Simulation summary

compound & symmetry & method & result \\
\hline
RhAsTe & Pca21 & r2SCAN+rVV10 & formation energy per atom -0.57 eV/atom \\
SO3 & Ama2 & HSE06 & calculated smallest valence-to-conduction band separation at the same k-point 6.66 eV \\
Cs2AgYI6 & Fm-3m & r2SCAN & formation energy per atom -1.45 eV/atom \\
VRhAs & P4/nmm & r2SCAN & average volume per atom 14.8 Å³ per atom \\